Calculated properties

[r2SCAN+rVV10 shifted to the HSE06 gap] monoclinic Br2CsSe4Tc3 (P2_1/c, monoclinic): n (λ = 589 nm, E at 23° to c) = 2.92, RI at 589 nm (along b) = 3.35, RI at 589 nm (vibration direction 49° from a) = 3.48
[DFT-r2SCAN] RePt2 (P63/mmc), (0001) surface: electron work function = 5.1 eV
[SOGGA] tetragonal Au9Cu2Fe (P4/mmm, tetragonal): N(E) within ~0.4 eV of EF = 0.565 states/eV per atom, spin polarization P close to the Fermi level = -54.17 %, maximum spin magnetic moment on a single atom = 3.087 μ_B
[r2SCAN+rVV10] C15H12F2O2 (P-1): average atomic basin volume of carbon from Bader analysis = 10.1 Å3, average atomic basin volume of hydrogen from Bader analysis = 6.3 Å3, average atomic basin volume of oxygen from Bader analysis = 15.5 Å3, average atomic basin volume of fluorine from Bader analysis = 16.5 Å3
[r2SCAN+rVV10] orthorhombic C5H9N2O8Tm (C222_1, orthorhombic): phonon contribution to the Helmholtz free energy (T = 50 K) = 184 meV/atom, phonon contribution to the Helmholtz free energy (T = 100 K) = 183 meV/atom, phonon contribution to the Helmholtz free energy (T = 200 K) = 174 meV/atom, phonon contribution to the Helmholtz free energy (T = 298 K) = 161 meV/atom, phonon contribution to the Helmholtz free energy (T = 600 K) = 98 meV/atom, phonon contribution to the Helmholtz free energy (T = 1000 K) = -25 meV/atom
[r2SCAN+rVV10] tetragonal GeNi5Se2 (I4/mmm, tetragonal): unscreened Drude plasma frequency ħω_p = 2.98 eV, lowest principal unscreened plasma frequency = 0.75 eV, lowest volume plasmon energy Ep = 19.38 eV, Q_LSP (−ε′/ε″) at 633 nm = 0.24, solar absorptance of an opaque sample = 41 %, daylight transmittance of a 10 nm film = 24 %
[DFT-HSE06] rhombohedral Ge2MgO8Zn3 (R-3m, rhombohedral): hole conductivity effective mass (directional harmonic mean) = 1.177 mₑ
[r2SCAN and r2SCAN+rVV10] monoclinic BO3Sb (Cc, monoclinic): high-frequency dielectric constant = 3.58, ionic permittivity = 4.12, n = 1.89, linear birefringence = 0.148, reflectivity below the band gap = 0.095, high-frequency polarizability α∞ = 7.56 Å³ per formula unit